Task: estimate the r²SCAN with HSE06 band edges result for the Sn_i defect in zinc orthostannate (Zn2SnO4) in P4_122.
Answer: trap level E_t − E_v (+/2+) 3.15 eV, trap depth E_c − E_t (+/2+) 0.11 eV, trap level E_t − E_v (0/+) 3.23 eV and trap depth E_c − E_t (0/+) 0.03 eV

Task: estimate the PET-OMat-S (machine-learned potential) result for CuNi2AlTe4 in I-4.
Answer: polycrystalline shear wave velocity 1.288 km/s and elastic-constant Debye temperature T_D 147.9 K

Task: estimate the r2SCAN meta-GGA result for CoRuAs4 in P2/m.
Answer: main component V_zz of the EFG tensor at Co -1.01 ×10²¹ V/m², EFG asymmetry (Co) 0.61, magnitude of C_Q(Co) 10.2 MHz, highest Co NQR frequency 2.10 MHz, main component V_zz of the EFG tensor at Ru 15.8 ×10²¹ V/m² and EFG asymmetry (Ru) 0.82

Q: What does MACE-MPA-0+D3(BJ) (machine-learned potential) give for a sheet of VCdI4 in C2/m (2 layers)?
A: The cleavage energy E_cl is 0.24 J/m^2.

Q: What does BEEF-vdW give for Mg2NiS4 in Imma?
A: The formation energy from the elements is -0.79 eV per atom.

Task: estimate the r2SCAN meta-GGA result for Sr2Bi2O2S3 in C2/m.
Answer: single-crystal elastic constant C11 77.6 GPa, single-crystal elastic constant C12 35.5 GPa, single-crystal elastic constant C13 31.3 GPa, single-crystal elastic constant C22 112 GPa, single-crystal elastic constant C23 25.7 GPa and single-crystal elastic constant C33 83.7 GPa

Q: What does r²SCAN+rVV10 give for Li2SrSiTe4 in I-42m?
A: The main component V_zz of the EFG tensor at Li is 0.149 ×10²¹ V/m², the EFG asymmetry (Li) is 0.00, the magnitude of C_Q(Li) is 0.144 MHz, the highest Li NQR frequency is 0.072 MHz, the main component V_zz of the EFG tensor at Sr is -1.03 ×10²¹ V/m² and the EFG asymmetry (Sr) is 0.00.

Q: What does r2SCAN meta-GGA give for YRh5 on SiGe(001)?
A: The interfacial energy γ is -2.67 J/m^2.